Calculated properties

formula & space group & theory & remark & highest phonon wavenumber at q = 0 (without LO–TO splitting) [1/cm] \\
\hline
GaAl3O6 & R-3 & r2SCAN meta-GGA & without LO-TO splitting & 819 \\